spinel Y2CdS4 [Fd-3m] (at 600 K) was studied in r²SCAN+rVV10, where its median free path (heat carriers) equals 60 nm, its median speed (heat carriers) equals 2.3 km/s and its median lifetime (heat carriers) equals 26 ps.
Within r²SCAN+rVV10, 3R-WSe2 is found to have a mean electron effective mass of 0.56 electron masses.
CaMnIrP2 [I-4m2] was studied in r²SCAN, where its mean spins with what they induce (Mn) equals 3.48 μB.
La2Zn3Ga [Fmmm] was studied in r²SCAN, where its resistivity times mean free path along worst axis equals 26.8 ×10⁻¹⁶ Ω m².